Simulation summary

| formula | space group | case | method | remark | electronic heat capacity coefficient γ [mJ/(mol K²)] |
|---|---|---|---|---|---|
| Pt2S3Se3Ti | P3m1, trigonal | - | PBEsol+DMFT | - | 1.692 |
| CoGa2Nb | P4/mmm, tetragonal | [100] axis strained uniaxially by -3% | PBEsol+DMFT | - | 10.528 |
| Y2Mo2O7 | Fd-3m | +1.6% uniaxial strain along [001], other dimensions held | PBEsol+DMFT | - | 87.81 |
| Co10Ta5V | Immm, orthorhombic | ε_biax = -1.5% in the (001) plane | PBEsol+DMFT | - | 61.76 |
| TaV | Cmmm, orthorhombic | - | PBEsol+DMFT | - | 11.128 |
| PdNi2 | P-3m1 | +1.5% biaxial strain in the (0001) plane, other dimensions held | PBEsol+DMFT | - | 86.10 |
| Ca2CuFe2 | Immm, orthorhombic | - | PBEsol+DMFT | not the ground state | 155.65 |
| As2MnP2Ru | P2/m, monoclinic | SL with (m, n) = (1, 1) | PBEsol+DMFT | - | 28.170 |
| BiPd5Se2 | I4/mmm, tetragonal | 2D sheet, 1 layer thick | PBEsol+DMFT | - | 9.512 |
| Bi2NTi6 | - | film, in (0001) orientation,, thickness: approx. 14 Å, indexing: ordered cell, substitution: Sc for outermost Bi | PBEsol+DMFT | - | 50.652 |
| TiFe2In | P4/mmm | - | PBEsol+DMFT | - | 24.116 |
| GeHfNi4Zn2 | P4/mmm, tetragonal | - | PBEsol+DMFT | - | 11.880 |
| ScRhCuAl | F-43m | (110) surface, 6.5 Å film | PBEsol+DMFT | - | 6.452 |
| Nb3Pd | - | (010) film, about 9 Å thick ({110} on the underlying cubic axes), with Zr for the outermost Nb | PBEsol+DMFT | - | 11.336 |
| FeIrPtTi | Pmmm, orthorhombic | - | PBEsol+DMFT | - | 43.36 |
| Co6Pt3Rh | P3m1, trigonal | - | PBEsol+DMFT | - | 204.8 |
| TmFe4Si2 | P42/mnm | (100) surface, 6.9 Å film | PBEsol+DMFT | - | 127.19 |
| Ta5V | Cmmm, orthorhombic | - | PBEsol+DMFT | - | 23.064 |
| Co6Rh | C2/m, monoclinic | - | PBEsol+DMFT | - | 97.09 |
| RuCo6 | C2/m | +0.5% biaxial strain in the (100) plane | PBEsol+DMFT | - | 62.643 |
| TiFeCoSn | F-43m | - | PBEsol+DMFT | - | 37.112 |
| CoPd3 | C2/m | - | PBEsol+DMFT | - | 98.28 |
| ErZrCo2 | Fm-3m | - | PBEsol+DMFT | - | 15.368 |
| Al3Co3Ga | R-3m, rhombohedral | - | PBEsol+DMFT | - | 21.308 |
| Fe5Sc | P6/mmm, hexagonal | - | PBEsol+DMFT | - | 184.56 |
| RhCo2Pt | - | (100) film, about 7 Å thick, with Al for the outermost Co | PBEsol+DMFT | - | 41.84 |
| Fe2NiW | P4/mmm, tetragonal | ε_biax = -1.6% in the (001) plane | PBEsol+DMFT | - | 17.912 |
| AsCo2LaN | Cmcm, orthorhombic | (1 0 0) slab, 5.6 Å thick film | PBEsol+DMFT | - | 27.080 |
| Al3NiY | Pnma, orthorhombic | (0 0 1) slab, 5.3 Å thick film | PBEsol+DMFT | - | 7.460 |
| Cr3Si-type Nb3Pt | - | - | PBEsol+DMFT | - | 15.696 |
| ε-triiron nitride (Fe3N) | - | - | PBEsol+DMFT | - | 53.08 |
| tetragonal CuO2Sr | - | - | PBEsol+DMFT | - | 2.796 |